{"formula": "Hg2UO4", "sg": "R-3m", "xc": "r2SCAN+rVV10", "E_f [eV atom⁻¹]": -1.98}
{"formula": "WSeTe", "sg": "Pm", "case": "sheet, 1 layer", "xc": "GGA-PBEsol", "remark": "doubtful: it includes the strain energy of another functional's geometry", "E_f [eV atom⁻¹]": -0.30}
{"formula": "CoFe2S6", "sg": "P-1", "xc": "r2SCAN+rVV10", "E_f [eV atom⁻¹]": -0.53}
{"formula": "EuPO3F", "sg": "P21/m", "xc": "r2SCAN+rVV10", "E_f [eV atom⁻¹]": -3.06}
{"formula": "RaAg2Hg2S4", "sg": "I4/mcm", "xc": "r2SCAN+rVV10", "E_f [eV atom⁻¹]": -0.65}
{"formula": "BaAlSi", "sg": "P-6m2", "xc": "r2SCAN+rVV10", "E_f [eV atom⁻¹]": -0.48}
{"formula": "KTh2Se6", "sg": "I4/mmm", "xc": "r2SCAN+rVV10", "E_f [eV atom⁻¹]": -1.53}
{"formula": "SrAcCo2O6", "sg": "I-4m2", "xc": "r²SCAN", "E_f [eV atom⁻¹]": -2.27}
{"formula": "BaLa2S4", "sg": "Pm", "xc": "r²SCAN", "E_f [eV atom⁻¹]": -2.43}
{"formula": "Cr2VMoO8", "sg": "Imm2", "xc": "r2SCAN+U", "E_f [eV atom⁻¹]": -2.23}
{"formula": "rocksalt scandium nitride", "sg": "Fm-3m", "xc": "GGA-PBEsol", "E_f [eV atom⁻¹]": -2.07, "experimental value": "formation enthalpy = -285 kJ/mol, or -1.48 eV/atom (298 K)"}
{"formula": "KBaBe4As4", "sg": "P4/mmm", "xc": "GGA-PBE", "E_f [eV atom⁻¹]": -0.47}
{"formula": "HfZr4C5", "sg": "I4/m", "xc": "r²SCAN", "E_f [eV atom⁻¹]": -1.02}
{"formula": "SrCa3O4", "sg": "Pm-3m", "xc": "GGA-PBEsol", "E_f [eV atom⁻¹]": -2.97}
{"formula": "AgBi2S3Br", "sg": "P21/m", "xc": "r2SCAN+rVV10", "E_f [eV atom⁻¹]": -0.44}
{"formula": "ZrNbCSi", "sg": "R3m", "xc": "optB88-vdW", "E_f [eV atom⁻¹]": -0.58}
{"formula": "Na4HI3", "sg": "Pm-3m", "xc": "GGA-PBEsol", "E_f [eV atom⁻¹]": -1.00}
{"formula": "PrCuOSe", "sg": "P4/nmm", "xc": "GGA-PBE", "E_f [eV atom⁻¹]": -1.88}
{"formula": "Sr2ScAsO6", "sg": "P-3m1", "xc": "r²SCAN", "E_f [eV atom⁻¹]": -2.83}
{"formula": "cubic lithium zinc antimonide", "xc": "r²SCAN", "E_f [eV atom⁻¹]": -0.45}
{"formula": "LaTiOsO6", "sg": "P312", "xc": "r²SCAN", "E_f [eV atom⁻¹]": -2.64}
{"formula": "rocksalt thallium bromide", "sg": "Fm-3m", "xc": "r²SCAN", "E_f [eV atom⁻¹]": -0.97, "experimental value": "TlBr (Pm-3m): formation enthalpy = -173.2 kJ/mol (298.15 K)"}
{"formula": "YAuAl3", "sg": "I4mm", "xc": "GGA-PBE", "E_f [eV atom⁻¹]": -0.60}
{"formula": "Sr2Au9", "sg": "Pmmm", "xc": "GGA-PBEsol", "E_f [eV atom⁻¹]": -0.40}